Simulation summary

- TaTcTe4 (space group Pmmn): r2SCAN+rVV10 cell volume V (12 atoms) 313.1 Å³
- TiSnS2Se2 (space group P2/m, #10): PBE+D3(BJ) unit-cell volume (Z = 1) 131.6 Å³
- Co(NH3)6(SeCN)Cl2 (space group C2/m, #12): r2SCAN+rVV10 cell volume V 1132 Å³, number of atoms in the cell 120
- MgSe (space group R3m, #160): SCAN+rVV10 cell volume V (hexagonal axes) 466.2 Å³, number of atoms in the cell 18, volume per atom 25.90 Å³
- LaRuZn4 (space group F-43m, #216): HSE06 conventional cell volume 407.9 Å³, number of formula units Z 4, volume per atom 17.00 Å³
- Rb4I3Br (space group Cmmm, #65): r2SCAN+rVV10 unit cell volume 744.5 Å³, number of formula units Z 2
- AlB2-type HfB2: CHGNet 0.3.0 (machine-learned potential) cell volume V (Z = 1) 29.95 Å³
- Y3Mg3ZnAl2 (space group P-62m): r2SCAN unit cell volume (Z = 1) 209.6 Å³
- Sc2ZrMg (space group Pmmm): MS-B86bl volume of the conventional unit cell 96.96 Å³, number of atoms in the cell 4
- Ta3W6NbNi2 (space group Immm, #71): HSE06 unit-cell volume 376.1 Å³, number of formula units Z 2
- PbGe3 (space group R3m, #160): PET-OMAD-S (machine-learned potential) volume of the conventional unit cell (hexagonal axes) 651.0 Å³, number of formula units Z 6
- SrOsIrSi2 (space group I-4m2, #119): r2SCAN cell volume 180.6 Å³, number of atoms in the cell 10